Within r2SCAN, monoclinic Ti₂Pd₄Pt (C2/m) is found to have a unit cell volume (Z = 2) of 209.9 Å³.
Within PBEsol, trigonal Hf₃Mo₂WN₆ (P3) is found to have a unit cell volume of 136.4 Å³ and a number of formula units Z of 1.
Within r2SCAN, monoclinic Fe₃Co₇ (C2/m) is found to have a unit cell volume of 224.6 Å³, a number of atoms in the cell of 20 and a volume per atom of 11.23 Å³.
cubic HfPdCoGa (F4̄3m) was studied in MACE-MPA-0 (machine-learned potential), where its unit cell volume (16 atoms) equals 239.2 Å³.
CuAl2-type AgIn₂ was studied in HISS, where its unit cell volume equals 269.0 Å³, its number of atoms in the cell equals 12 and its volume per atom equals 22.42 Å³.
Within PBEsol, tetragonal Ti₄C₅ (I4/m) is found to have a unit cell volume (Z = 2) of 195.7 Å³ and a volume per atom of 10.87 Å³.
ZnMnSe2 (I-42d) was studied in HSE06, where its unit cell volume (16 atoms) equals 391.5 Å³.
Pb3CdSTe3 (R3m) was studied in r2SCAN, where its unit cell volume (hexagonal axes) equals 741.6 Å³ and its number of formula units Z equals 3.